First-principles data

r2SCAN meta-GGA run on Ca2RuF8 [C2/m] finished: elastic constant C44 = 27.0 GPa, elastic constant C55 = 53.6 GPa, elastic constant C66 = 14.9 GPa, elastic constant C15 = -6.4 GPa, elastic constant C25 = 15.9 GPa, elastic constant C35 = 3.8 GPa
r2SCAN+rVV10 run on Na2SO4·8H2O [P-1] finished: elastic constant C45 = 0.2 GPa, elastic constant C46 = 1.9 GPa, elastic constant C56 = 0.3 GPa
r2SCAN meta-GGA run on Sr2Zn3In [Cm] finished: elastic constant C46 = 4.3 GPa
r2SCAN+U run on GaMgMnO4 [#91] finished: elastic constant C11 = 349 GPa, elastic constant C12 = 90.6 GPa, elastic constant C13 = 126 GPa, elastic constant C33 = 239 GPa, elastic constant C44 = 100 GPa, elastic constant C66 = 59.8 GPa